1. RhCaSi in P2₁/c: r2SCAN unit-cell volume 229.4 Å³, number of atoms in the cell 12
2. cubic PbTiO3 in Pm-3m: r2SCAN unit-cell volume (Z = 1) 61.15 Å³, volume per atom 12.23 Å³
3. CdCu₂SiS₂Se₂ in Fmm2: r2SCAN unit-cell volume 662.4 Å³, number of formula units Z 4
4. Cu₅Si₂S₇ in C2: PBE unit-cell volume 500.4 Å³, number of atoms in the cell 28
5. Na2GaAlO4 in I-4: TM unit-cell volume 197.6 Å³, number of formula units Z 2, volume per atom 12.35 Å³
6. FeSi-type AlPt: PBE unit-cell volume 119.2 Å³, number of atoms in the cell 8
7. Ca₂NF (calcium nitride fluoride) in P3̄m1: r2SCAN unit-cell volume 62.76 Å³, number of atoms in the cell 4
8. Mo₂W₃₂N₃₅ in Cmmm: r2SCAN unit-cell volume (138 atoms) 1586 Å³, volume per atom 11.49 Å³
9. palladium cobaltate delafossite: AM05 unit-cell volume (hexagonal axes) 120.7 Å³, number of formula units Z 3
10. In₂Y₂La₂O in I4/mmm: HISS unit-cell volume 385.0 Å³, number of formula units Z 2, volume per atom 27.50 Å³
11. GaSrGeH in P3m1: PET-OMAD-S (machine-learned potential) unit-cell volume (Z = 1) 74.16 Å³
12. ScGaO₃ in R3c: SevenNet-0 (machine-learned potential) unit-cell volume (hexagonal axes) 329.4 Å³, number of atoms in the cell 30